DFT-r2SCAN gives Al5As2Sb3 (Cm) a cell volume of 533.4 Å³, a number of atoms in the cell of 20 and a volume per atom of 26.67 Å³. DFT-r2SCAN predicts that Ni4BeGe (P4/mmm) has a unit cell volume of 123.0 Å³ and a number of formula units Z of 2. r2SCAN+rVV10 gives NaBaSeF (P4/nmm) a conventional cell volume (Z = 2) of 190.5 Å³ and a volume per atom of 23.81 Å³. DFT-r2SCAN gives ZnBC (P-6m2) a conventional cell volume of 31.98 Å³ and a number of formula units Z of 1.